Simulation summary

compound	symmetry	theory	remark	result
TaWN	P4/nmm	DFT-PBEsol	-	unit cell volume (Z = 2) 73.54 Å³
Nb5WC3	P3m1	DFT-HSE06	-	unit cell volume (Z = 1) 122.4 Å³
PbSiC2	P-4m2	r²SCAN+SOC	-	unit cell volume 55.79 Å³; number of atoms in the cell 4
MgLaCu2Al	I-4m2	DFT-PBEsol	-	unit cell volume 192.6 Å³; number of atoms in the cell 10
MnP-type chromium(III) phosphide	Pnma	DFT (LDA)	-	unit cell volume (8 atoms) 91.81 Å³
MnP-type nickel monosilicide	-	PET-OMat-S (machine-learned potential)	-	unit cell volume 96.93 Å³; number of formula units Z 4
WMoSe4	Pmma	PET-OMat-S+D3(BJ) (machine-learned potential)	-	unit cell volume 238.6 Å³; number of formula units Z 2
Y4AlN5	R-3m	BLYP	-	unit cell volume (hexagonal axes) 420.7 Å³; number of atoms in the cell 30
ThZr2O6	C2/m	DFT-r2SCAN	-	unit cell volume (18 atoms) 264.8 Å³
ZnBe2Te3	Cc	r²SCAN+rVV10	-	unit cell volume 580.1 Å³; number of atoms in the cell 24; volume per atom 24.17 Å³
CdZn3Se4	P-43m	DFT-HSE06	-	unit cell volume 196.2 Å³; number of atoms in the cell 8
MgSn3O4	P4mm	optB88-vdW	-	unit cell volume 147.8 Å³; number of formula units Z 1
GaN	R3m	DFT-PBEsol	-	unit cell volume (hexagonal axes, 30 atoms) 341.2 Å³
Ca2RuO3I	Cmcm	r²SCAN+rVV10	-	unit cell volume 443.8 Å³; number of atoms in the cell 28
Ta3NbAsP3	Cm	DFT-PBE	-	unit cell volume 261.4 Å³; number of formula units Z 2; volume per atom 16.33 Å³
K3FeO4 (potassium ferrate(V))	I-42m	r²SCAN+U	-	unit cell volume 298.6 Å³; number of atoms in the cell 16
NaIO3	R3m	DFT-r2SCAN	-	unit cell volume (hexagonal axes, 15 atoms) 267.7 Å³; volume per atom 17.85 Å³
BaPdO2	Pnma	DFT-r2SCAN	-	unit cell volume 300.6 Å³; number of atoms in the cell 16; volume per atom 18.79 Å³
HfNb2	P-3m1	PET-OMAD-S (machine-learned potential)	-	unit cell volume 112.0 Å³; number of atoms in the cell 6; volume per atom 18.66 Å³
CoAg3Ti4	C222	MACE-MPA-0 (machine-learned potential)	-	unit cell volume (Z = 2) 262.2 Å³
Ag2ZnSiO4	Pc	DFT-r2SCAN	-	unit cell volume 208.1 Å³; number of formula units Z 2; volume per atom 13.01 Å³
RbKO	R-3m	AM05	-	unit cell volume (hexagonal axes, 18 atoms) 422.1 Å³
SrNi5GeP2	Cmcm	DFT-r2SCAN	-	unit cell volume (36 atoms) 501.5 Å³
MnGe2SeTe2	P3m1	SCAN+rVV10	not the ground state	unit cell volume 144.6 Å³; number of atoms in the cell 6